Computed values

## Gd2GaAsO7 [Imma]
r²SCAN results
unit cell volume (Z = 4): 507.8 Å³
volume per atom: 11.54 Å³

## rhombohedral BiAlSc2O6 [R3]
GGA-PBEsol results
unit cell volume (hexagonal axes): 344.2 Å³
number of atoms in the cell: 30
volume per atom: 11.47 Å³

## orthorhombic SnGaZn2Ba [Fmm2]
GAM results
unit cell volume: 516.7 Å³
number of formula units Z: 4

## monoclinic SnYKSe4 [P2_1]
r2SCAN+rVV10 results
unit cell volume: 415.5 Å³
number of formula units Z: 2

## monoclinic ordered Zr0.5Ti0.5Se2 [C2/m]
r2SCAN+rVV10 results
unit cell volume: 286.7 Å³
number of atoms in the cell: 12
volume per atom: 23.90 Å³

## double perovskite MgLa2GeO6
HSE results
unit cell volume (hexagonal axes, Z = 3): 350.4 Å³

## triclinic Hg2CuTlF8 [P-1]
r²SCAN results
unit cell volume: 169.6 Å³
number of atoms in the cell: 12

## tetragonal Na3AsTe4 [P-42_1c]
GGA-PBE results
unit cell volume (Z = 2): 499.0 Å³

## monoclinic Pd3NbMg2Sb3 [Cc]
r²SCAN results
unit cell volume: 739.8 Å³
number of atoms in the cell: 36

## orthorhombic In2Ga3As4Bi [F222]
PET-OMat-S (machine-learned potential) results
unit cell volume: 1120 Å³
number of atoms in the cell: 40
volume per atom: 28.00 Å³

## orthorhombic FeBr2 [Pnnm]
r2SCAN+U+rVV10 results
unit cell volume (Z = 2): 147.5 Å³
volume per atom: 24.58 Å³

## trigonal Zn7CdSe8 [P3m1]
r²SCAN results
unit cell volume: 376.0 Å³
number of formula units Z: 1

## cubic NiDySb [F-43m]
r2SCAN+D3 results
unit cell volume (Z = 4): 246.8 Å³

## HgCrO4 [Cmcm]
r2SCAN+U results
unit cell volume (24 atoms): 360.2 Å³

## Zr5Se4 [I4/m]
r²SCAN results
unit cell volume (Z = 2): 400.3 Å³

## tetragonal Li5Te4I [I4/mmm]
r2SCAN+rVV10 results
unit cell volume (Z = 2): 476.6 Å³
volume per atom: 23.83 Å³

## monoclinic Sb2SeS3 [Cm]
r2SCAN+D3(BJ) results
unit cell volume: 594.0 Å³
number of formula units Z: 4
volume per atom: 24.75 Å³

## chalcopyrite InGaP2 [I-42d]
r²SCAN results
unit cell volume: 365.3 Å³
number of atoms in the cell: 16

## Fe3AuSi6 [R-3m]
GGA-PBE results
unit cell volume (hexagonal axes): 416.4 Å³
number of atoms in the cell: 30
volume per atom: 13.88 Å³

## tetragonal InScB2N4 [P4/mmm]
GGA-PBEsol results
unit cell volume: 76.02 Å³
number of atoms in the cell: 8

## monoclinic Lu2Y2S5O [C2]
MACE-MPA-0 (machine-learned potential) results
unit cell volume: 450.1 Å³
number of formula units Z: 2

## orthorhombic Hg6SSe2Te3 [Pmm2]
GGA-PBEsol results
unit cell volume: 371.9 Å³
number of atoms in the cell: 12
volume per atom: 30.99 Å³

## HfMn2Ni9 [P4/mmm]
r²SCAN results
unit cell volume (Z = 1): 140.4 Å³

## cubic BiNa3Se3 [P2_13]
r2SCAN+rVV10 results
unit cell volume: 700.6 Å³
number of formula units Z: 4
volume per atom: 25.02 Å³